First-principles data

Q: What does r²SCAN give for hexagonal Y15Si9C [P6_3mc]?
A: The Vzz at the C nucleus is -0.09 ×10²¹ V/m² and the EFG asymmetry parameter η at the C site is 0.00.

Q: What does r2SCAN+U give for double perovskite ReFeCa2O6?
A: The Vzz at the Re nucleus is 9.71 ×10²¹ V/m², the EFG asymmetry parameter η at the Re site is 0.95, the magnitude of CQ(Re) is 455 MHz and the max. NQR freq. (Re) is 121 MHz.

Task: estimate the r²SCAN result for orthorhombic GaTb4SbS9 [Aea2].
Answer: Vzz at the Ga nucleus -1.89 ×10²¹ V/m², EFG asymmetry parameter η at the Ga site 0.57, magnitude of CQ(Ga) 7.83 MHz, max. NQR freq. (Ga) 4.12 MHz, Vzz at the Sb nucleus -25.6 ×10²¹ V/m² and EFG asymmetry parameter η at the Sb site 0.65

Task: estimate the r²SCAN result for triclinic ordered SrHf0.25Zr0.75O3 [P-1].
Answer: Vzz at the Hf nucleus 2.90 ×10²¹ V/m², EFG asymmetry parameter η at the Hf site 0.46, magnitude of CQ(Hf) 236 MHz and max. NQR freq. (Hf) 49.5 MHz

Task: estimate the r²SCAN result for orthorhombic RhW3B3 [Cmcm].
Answer: Vzz at the Rh nucleus -1.67 ×10²¹ V/m² and EFG asymmetry parameter η at the Rh site 0.86

Q: What does r²SCAN give for tetragonal CuRh2Ca3 [P4/mmm]?
A: The Vzz at the Rh nucleus is 2.52 ×10²¹ V/m², the EFG asymmetry parameter η at the Rh site is 0.00, the Vzz at the Cu nucleus is -0.90 ×10²¹ V/m², the EFG asymmetry parameter η at the Cu site is 0.00, the magnitude of CQ(Cu) is 4.79 MHz and the max. NQR freq. (Cu) is 2.39 MHz.

Task: estimate the r2SCAN+U result for cubic Sn3MnBa4O12 [Im-3m].
Answer: Vzz at the Ba nucleus -3.89 ×10²¹ V/m², EFG asymmetry parameter η at the Ba site 0.00, magnitude of CQ(Ba) 22.2 MHz, max. NQR freq. (Ba) 11.1 MHz, Vzz at the Mn nucleus 0.00 ×10²¹ V/m² and Vzz at the Sn nucleus 4.89 ×10²¹ V/m²

Task: estimate the r2SCAN+rVV10 result for monoclinic LaCaO2I [P2_1/m].
Answer: Vzz at the Ca nucleus 5.43 ×10²¹ V/m², EFG asymmetry parameter η at the Ca site 0.19, magnitude of CQ(Ca) 5.36 MHz, max. NQR freq. (Ca) 1.14 MHz, Vzz at the La nucleus 13.0 ×10²¹ V/m² and EFG asymmetry parameter η at the La site 0.02